Computed values

crystal & symmetry & method & result \\
\hline
NaYb(CO3)F2 & #62 & r2SCAN & unit cell volume 390.7 Å³; number of atoms in the cell 32 \\
Mn2PdGa & #139 & r2SCAN & unit cell volume (16 atoms) 228.0 Å³ \\
Cd5SSeTe3 & #160 & r2SCAN & unit cell volume (hexagonal axes) 956.4 Å³; number of formula units Z 3 \\
L12 VPd3 & - & r2SCAN & unit cell volume 58.27 Å³; number of formula units Z 1; volume per atom 14.57 Å³ \\
Co4Ni & #87 & EAM (force field) & unit cell volume 111.1 Å³; number of atoms in the cell 10 \\
AgGa4 & Ccce & PBE & unit cell volume (20 atoms) 389.4 Å³ \\
PbAs2O6 & P63/mcm & r2SCAN & unit cell volume (18 atoms) 228.8 Å³ \\
Ba3Sr & #194 & PBE+D3 & unit cell volume 495.5 Å³; number of formula units Z 2; volume per atom 61.94 Å³ \\